Calculated properties

trigonal Ag$_2$RhMg$_6$ in P$\bar{3}$m1 by PBEsol+DMFT => electronic specific-heat coefficient γ 8.658 mJ/(mol K²)
trigonal AuPd$_2$Te$_6$ in P$\bar{3}$1m by PBEsol+DMFT => electronic specific-heat coefficient γ 11.511 mJ/(mol K²)
orthorhombic RhVAs in Pnma by r2SCAN => isochoric molar heat capacity at 50 K 13.8 J/(mol K), isochoric molar heat capacity at 100 K 41.7 J/(mol K), isochoric molar heat capacity at 200 K 63.3 J/(mol K), isochoric molar heat capacity at 298 K 69.3 J/(mol K), isochoric molar heat capacity at 600 K 73.5 J/(mol K), isochoric molar heat capacity at 1000 K 74.4 J/(mol K)
InPuOTe2 in P4/nmm by r2SCAN+rVV10 => E$_{hull}$ 22 meV per atom, E$_{coh}$ 4.49 eV atom⁻¹, DOS at the Fermi level 0.65 per eV per atom, Sommerfeld parameter γ from the bare DOS at E$_F$ 7.65 mJ/(mol K²), mass density 8.01 g/cc, SOC-corrected formation energy -1.647 eV atom⁻¹